DFT results

| compound | symmetry | system | functional | remark | result |
|---|---|---|---|---|---|
| CaGaO(BO3) | Ccc2 | - | r²SCAN | - | highest polar longitudinal frequency 1369 cm-1 |
| SrAl2Ge2O8 | P-3 | at 300 K | r²SCAN | - | median free path (heat carriers) 22 nm; median speed (heat carriers) 2.7 km/s; median lifetime (heat carriers) 7.7 ps |
| Au2Ga2Bi | I4/mmm | - | r²SCAN | - | volume 20.3 Å³ per atom |
| C6H16N6NiS2 | P-1 | - | r²SCAN+rVV10 | - | hole mass (at 2° from b) 3.7 m_e; hole mass (at 16° from [10−1]) 48 m_e |
| BiNiTaO6 | P42nm | - | r²SCAN+U | - | sizes of spin moments (with spin-orbit coupling, Ni) 1.71 μB |
| α-B6O (0001)/antifluorite Li2O (111) | - | - | r²SCAN+rVV10 | - | work of separation 0.439 J/m²; shortest distance across 2.36 Å; interface dipole 1.58 eV |
| HgAs2O6 | P-31m | at 300 K | r²SCAN | - | median speed (heat carriers along the worst direction) 1.9 km/s; median lifetime (heat carriers along the worst direction) 11 ps |
| amorphous Ta53Si25Hf22 oxide | - | - | r²SCAN | a learned potential made the glass | static dielectric constant 13.261 |
| Ta3Ru3AgAl | Pmm2 | - | PET-MAD-S 1.6 (machine-learned potential) | - | formation energy 0.00 eV per atom |
| Cs4Rb2O(10-1) surface | P21/m | - | r²SCAN | - | surface energy 0.06 J/m² |
| CrIr5P | P4/mmm | - | r²SCAN | - | interband ε2 (0.5 eV) 75; interband ε2 (0.75 eV) 65; interband ε2 (1 eV) 57; interband ε2 (1.25 eV) 46; interband ε2 (1.5 eV) 41; interband ε2 (2 eV) 27 |
| CsInHfF6 | P312 | - | r²SCAN | - | electrons per atom (filled shells, Hf 5d) 1.4; band centre from the valence band top (filled shells, Hf 5d) -4.70 eV; electrons per atom (filled shells, F 2p) 5.6; band centre from the valence band top (filled shells, F 2p) -3.69 eV |